Computed values

At the r2SCAN level, GaPd₆W in No. 123 shows a magnetization M of 0.09 μB/atom.
According to r2SCAN+rVV10, NdTe₂Tl in No. 166 has a m* of holes parallel to the (001) plane of 0.24 m₀ and a hole eff. mass (c direction) of 0.19 m₀.
At the G0W0 from r2SCAN, before the exciton level, silver aluminum ditelluride (AgAlTe₂) in No. 122 shows a calculated QP gap Eg (G₀W₀, no e–h interaction) of 2.30 eV.
At the r2SCAN + spin-orbit coupling level, 2H-moly disulfide (remark: The undoped crystal's own electrons and holes change the coefficient by 10 μV/K or more up to 10¹⁸ per cm³ at 900 K, and the second set's often at heavier doping and lower temperature too. Those values hang on the gap, and on giving electrons and holes the same relaxation time. r2SCAN usually makes a gap too narrow. HSE06 gives these bands a gap of 1.42 eV) shows an intrinsic a-axis conductivity per unit relaxation time (σa/τ) at T = 600 K of 0.00051 ×10¹⁸ per Ω m s, an intrinsic a-axis conductivity per unit relaxation time (σa/τ) at T = 900 K of 0.025 ×10¹⁸ per Ω m s, a σcc/τ at zero doping and T = 600 K of 0.00030 ×10¹⁸ per Ω m s and a σcc/τ at zero doping and T = 900 K of 0.017 ×10¹⁸ per Ω m s.